Simulation summary

MgCdZnSe3 (P6_3mc, #186) was studied in r²SCAN, where its conventional cell volume (Z = 2) equals 311.0 Å³ and its volume per atom equals 25.92 Å³. Within r2SCAN+rVV10, K2In2Al3F13 (C2/m, #12) is found to have a conventional cell volume (Z = 2) of 577.2 Å³. Bi11In20SbSe48 (F222, #22) was studied in HSEsol, where its conventional cell volume equals 8854 Å³ and its number of atoms in the cell equals 320. B2AlAs3 (I-4m2, #119) was studied in rSCAN, where its conventional cell volume equals 198.4 Å³, its number of atoms in the cell equals 12 and its volume per atom equals 16.53 Å³. Within r²SCAN, YZrCo4Sn2 (P4/mmm, #123) is found to have a conventional cell volume of 129.4 Å³, a number of formula units Z of 1 and a volume per atom of 16.17 Å³. CaCd2C3N6 (C2/m, #12) was studied in GGA-PBEsol (remark: doubtful: it relaxed to a cell whose proportions differ from the given one's by over 8%), where its conventional cell volume (24 atoms) equals 322.9 Å³. Ga2NAs (P-4m2, #115) was studied in GGA-PBEsol, where its conventional cell volume (Z = 1) equals 65.61 Å³ and its volume per atom equals 16.40 Å³. Within r²SCAN, BaPtZn4 (Pmma, #51) is found to have a conventional cell volume of 254.4 Å³ and a number of formula units Z of 2. MoN (P6_3/mmc, #194) was studied in MS-PBEl, where its conventional cell volume equals 80.12 Å³ and its number of formula units Z equals 4. Within r2SCAN+rVV10, GaCrSe3 (P31c) is found to have a conventional cell volume of 1618 Å³ and a number of atoms in the cell of 70. Ba2HgTe2F2 (P-4m2, #115) was studied in SevenNet-0 (machine-learned potential), where its conventional cell volume equals 206.6 Å³ and its number of formula units Z equals 1. Within LAK, CoSn2 (I4/mcm, #140) is found to have a conventional cell volume of 225.8 Å³, a number of formula units Z of 4 and a volume per atom of 18.81 Å³.